Crystal & Symmetry & Method & Result \\
\hline
KBa2NbO5 & I4/mcm & r2SCAN & cell volume 670.3 Å³; number of atoms in the cell 36 \\
Ag$_2$(NO$_3$)Br & Pnma & r2SCAN & unit cell volume 444.6 Å³; number of formula units Z 4 \\
KVBr3 & P63/mmc & r2SCAN+rVV10 & cell volume 284.3 Å³; number of atoms in the cell 10 \\
AcRh$_2$Ge$_2$ & P4/nmm & r2SCAN & cell volume 194.5 Å³; number of atoms in the cell 10 \\
urea (CH4N2O) & P-421m & CHGNet 0.3.0+D3(BJ) (machine-learned potential) & conventional cell volume (16 atoms) 141.6 Å³ \\
GeSi$_5$ & P3m1 & LDA & volume of the unit cell (6 atoms) 119.4 Å³ \\
HfPtBi & F$\bar{4}$3m & r2SCAN+rVV10 & unit cell volume (12 atoms) 275.8 Å³ \\
Na$_2$MgHfTe$_4$ & P2/m & PBEsol & conventional cell volume (8 atoms) 225.1 Å³ \\
Hg4SSeTe2 & P3m1 & PBE & cell volume V 525.6 Å³; number of formula units Z 2; volume per atom 32.85 Å³ \\
LaTlSe$_2$ & R$\bar{3}$m & PBEsol & unit cell volume (hexagonal axes, Z = 3) 369.6 Å³ \\
CoNiAs2 & Pmma & r2SCAN & unit cell volume (Z = 2) 110.5 Å³ \\
LuPtAu & P-62m & r2SCAN & conventional cell volume (9 atoms) 176.3 Å³ \\